r2SCAN+D3(BJ)-ATM gives LiScTe₂ (P-3m1, no. 164) a one-third of the trace of the high-frequency dielectric tensor of 9.777 and a directionally averaged long-wavelength refractive index of 3.127.
r2SCAN+D4 predicts that CsInO₂ (R-3m, no. 166) has a one-third of the trace of the high-frequency dielectric tensor of 4.200, a directionally averaged long-wavelength refractive index of 2.050 and a birefringence Δn (n_e − n_o) of -0.092.